| Compound | Symmetry | System | Theory | Remark | Result | experiment |
|---|---|---|---|---|---|---|
| MoZrSe4 | - | Bi-for-Se substitution (next to 2 Mo and 1 Zr) in a sheet, 1 in 24 | r2SCAN | doubtful: a missing or small moment may come from starting with too little spin, or none | calculated gap between filled and empty levels 0.000 eV | - |
| a-GeSiSbSe (atomic ratio Ge:Si:Sb:Se = 11:5:9:75) | - | - | r2SCAN with HSE06's shift | a learned potential made the glass | refractive index at 1550 nm 2.596 | - |
| half-Heusler NiScSb(100) surface | - | no spin | r2SCAN | - | surface energy 1.55 J/m² | - |
| C10H8Cl2Cu2N2 | #14 | - | r2SCAN+rVV10 | - | nearest neighbours (H–C) 1.08 Å; nearest neighbours (N–C) 1.35 Å; nearest neighbours (C–C) 1.38 Å; nearest neighbours (N–Cu) 1.93 Å; nearest neighbours (Cu–Cl) 2.29 Å | - |
| NiNbSi | #74 | - | PBEsol | - | resistivity at 300 K 26.2 μΩ cm | - |
| TlCuThSe3 | Cmcm | - | r2SCAN+rVV10 | - | electrons per atom (filled shells, Tl 6s) 1.9; band centre from the valence band top (filled shells, Tl 6s) -4.44 eV; electrons per atom (filled shells, Tl 6p) 0.9; electrons per atom (filled shells, Cu 3d) 9.7; band centre from the valence band top (filled shells, Cu 3d) -1.76 eV; electrons per atom (filled shells, Th 6d) 2.4 | - |
| CaZn2As2 | P-3m1 | As vacancy, in the growth that favours it most | r2SCAN with HSE06 band edges | - | formation energy with Fermi level in mid gap 2.18 eV | - |
| AlCrTa | #38 | - | r2SCAN | - | mean Bader charge (Ta) 0.44 e; mean Bader charge (Cr) -0.95 e | - |
| La4Sb3 | I-43d | - | r2SCAN+rVV10 | - | nearest neighbours (La–Sb) 3.22 Å | - |
| WDyC2 | #62 | - | r2SCAN | - | states at Fermi level with spin-orbit coupling 0.29 per eV per atom | - |
| Cu2Ni | #139 | - | PET-OMAD-S (machine-learned potential) | - | lowest optical phonon at the zone centre (negative if imaginary) 156.9 cm⁻¹ | - |
| Ir2CoMn6 | #12 | - | r2SCAN | - | net moment 0.00 μB per atom | - |
| PdLi2NaF8 | #10 | - | r2SCAN | - | nearest neighbours (Pd–F) 1.92 Å; nearest neighbours (F–F) 1.93 Å; nearest neighbours (Li–F) 2.00 Å; nearest neighbours (Na–F) 2.27 Å | - |
| Cr2NbV3(PO4)6 | P1 | - | r2SCAN+U | - | field gradient Vzz (Nb) -7.32 ×10²¹ V/m²; field gradient's asymmetry (Nb) 0.73; quadrupole coupling size (Nb) 56.6 MHz; highest NQR line (Nb) 9.02 MHz | - |
| HfH2SeS | #12 | - | rVV10 | - | volume 19.9 Å³ per atom | - |
| Sr5Sn3 | I4/mcm | - | r2SCAN | - | vibrational free energy (50 K) 15 meV/atom; vibrational free energy (100 K) 7 meV/atom; vibrational free energy (200 K) -24 meV/atom; vibrational free energy (298 K) -68 meV/atom; vibrational free energy (600 K) -246 meV/atom; vibrational free energy (1000 K) -543 meV/atom | - |
| FeNaCs2H6 | #164 | - | HSE06 | - | calculated least direct gap 3.32 eV | - |
| bromapatite (Ca5P3O12Br) | - | - | r2SCAN | - | energy of formation -3.10 eV per atom | - |
| CrLi5I8 | #65 | - | r2SCAN+U+rVV10 | - | energy of formation -1.13 eV per atom | - |
| Cu2AgSbSe4 | #121 | - | r2SCAN | - | electrons per atom (filled shells, Sb 5p) 2.6; electrons per atom (filled shells, Se 4p) 4.7; band centre from the Fermi level (filled shells, Se 4p) -3.69 eV | - |
| titanium monoboride (TiB) | #62 | - | TPSS | - | calculated band gap 0.00 eV | band gap = 0 eV (a metal, no gap) |
| Ni2CuSbO6 | #146 | - | HSE06 | - | calculated least direct gap 1.64 eV; calculated band gap with spin-orbit coupling 1.59 eV | - |
| AlAg2 | #62 | - | r2SCAN | - | unscreened plasma energy of free electrons 7.83 eV; least unscreened plasma energy over polarisations 7.72 eV; plasmonic quality −ε1/ε2 at 633 nm 0.86; sunlight absorbed by an opaque piece 24 %; daylight through a 10 nm film 27 %; width of hyperbolic range 0.00 eV | - |
| Pnma GeS(100) on I4/mmm BaO2(110) | - | - | r2SCAN+rVV10 with HSE06 band edges | - | valence offset (film less substrate) 0.818 eV; conduction offset (film less substrate) -1.35 eV | - |
| Ti2Pd2InGa | P-6m2 | Mn substituting for Ti, 1 in 12 | r2SCAN | doubtful | substitution energy 0.15 eV | - |
| Al2Ge2O7 | #12 | - | HSE06 | - | mean distance from the Al site to its 6 nearest neighbours 1.958 Å | - |
| ordered Sr0.75Ca0.25Br2 | #139 | - | r2SCAN | - | volume 32.9 Å³ per atom | - |
| ReSbO2F8 | #14 | - | r2SCAN+rVV10 | - | electrons per atom (filled shells, Re 5d) 3.7; band centre from the valence band top (filled shells, Re 5d) -4.42 eV; electrons per atom (filled shells, Sb 5s) 0.6; band centre from the valence band top (filled shells, Sb 5s) -7.42 eV; electrons per atom (filled shells, Sb 5p) 0.8; band centre from the valence band top (filled shells, Sb 5p) -4.03 eV | - |
| malayaite (SnCaSiO5) | - | (11-2) surface, terminated by O over O and O | r2SCAN | - | surface energy 1.49 J/m² | - |
| PdRhCo4 | #216 | - | r2SCAN | - | mean Bader charge (Co) 0.16 e; mean Bader charge (Rh) -0.31 e; mean Bader charge (Pd) -0.34 e | - |
| ordered Sn0.5Ge0.5Pb3 | #25 | at 0.5 GPa | r2SCAN | - | density of states within about 0.2 eV of the Fermi level 0.245 states/eV per atom | - |
| MgCa3O4 | #65 | Mg self-interstitial, in the growth that favours it most | r2SCAN with HSE06 band edges | further charges may be stable | formation energy with Fermi level in mid gap 1.38 eV | - |